{"compound": "LiLuF4", "space_group": "I41/a", "method": "r2SCAN", "S_vib(50 K) [J/(mol K)]": 9.0, "S_vib(100 K) [J/(mol K)]": 33.0, "S_vib(200 K) [J/(mol K)]": 87.6, "S_vib(298 K) [J/(mol K)]": 133.2, "S_vib(600 K) [J/(mol K)]": 228.0, "S_vib(1000 K) [J/(mol K)]": 301.8}
{"compound": "Pd3MnO8", "space_group": "R-3m, No. 166", "method": "r2SCAN", "S_vib(50 K) [J/(mol K)]": 10, "S_vib(100 K) [J/(mol K)]": 35, "S_vib(200 K) [J/(mol K)]": 103, "S_vib(298 K) [J/(mol K)]": 175, "S_vib(600 K) [J/(mol K)]": 347, "S_vib(1000 K) [J/(mol K)]": 491}
{"compound": "TiAg2SrF8", "space_group": "P2/m, No. 10", "method": "r2SCAN", "S_vib(50 K) [J/(mol K)]": 54, "S_vib(100 K) [J/(mol K)]": 137, "S_vib(200 K) [J/(mol K)]": 272, "S_vib(298 K) [J/(mol K)]": 371, "S_vib(600 K) [J/(mol K)]": 565, "S_vib(1000 K) [J/(mol K)]": 715}
{"compound": "Mg3ZnO4", "space_group": "R-3m", "method": "r2SCAN", "S_vib(50 K) [J/(mol K)]": 2.4, "S_vib(100 K) [J/(mol K)]": 18.4, "S_vib(200 K) [J/(mol K)]": 72.8, "S_vib(298 K) [J/(mol K)]": 126.4, "S_vib(600 K) [J/(mol K)]": 246.4, "S_vib(1000 K) [J/(mol K)]": 344.0}